When LaPt2Ga2 (P4/nmm) is calculated with r2SCAN meta-GGA, the energy of formation is -1.07 eV per atom.
When MnCo (R-3m) is calculated with r2SCAN meta-GGA, the field gradient Vzz (Mn) is 0.88 ×10²¹ V/m², the field gradient's asymmetry (Mn) is 0.00, the quadrupole coupling size (Mn) is 7.04 MHz, the highest NQR line (Mn) is 2.11 MHz, the field gradient Vzz (Co) is -2.32 ×10²¹ V/m² and the field gradient's asymmetry (Co) is 0.00.
When Ni2InTaO6 (R3) is calculated with r2SCAN+U, the sizes of spin moments (with spin-orbit coupling, Ni) is 1.68 μB.
We ran r2SCAN meta-GGA on CrMnP (P-62m) and found that its electrons per atom (filled shells, Cr 3d) is 5.1, its band centre from the Fermi level (filled shells, Cr 3d) is -2.10 eV, its electrons per atom (filled shells, Mn 3d) is 5.7, its band centre from the Fermi level (filled shells, Mn 3d) is -2.81 eV, its electrons per atom (filled shells, P 3p) is 4.1 and its band centre from the Fermi level (filled shells, P 3p) is -4.64 eV.
When the cubic indium phosphide (100)/cubic copper(I) iodide (100) interface, fit 2 is calculated with r2SCAN+rVV10, the work of separation is 1.77 J/m², the shortest distance across is 2.19 Å and the interface dipole is -0.155 eV.
When GaAl2CrS6 (C2/c) is calculated with r2SCAN meta-GGA, the elastic constant (C46) is 12.7 GPa.
When tulameenite (FePt2Cu) is calculated with r2SCAN meta-GGA, the states at Fermi level with spin-orbit coupling is 0.30 per eV per atom and the cohesive energy with spin-orbit coupling is 4.99 eV/atom.
We ran r2SCAN meta-GGA on Sc4PdAgGa2 (R-3m) and found that its field gradient Vzz (Pd) is 1.27 ×10²¹ V/m², its field gradient's asymmetry (Pd) is 0.00, its quadrupole coupling size (Pd) is 20.3 MHz, its highest NQR line (Pd) is 6.10 MHz, its field gradient Vzz (Ag) is -0.89 ×10²¹ V/m² and its field gradient's asymmetry (Ag) is 0.00.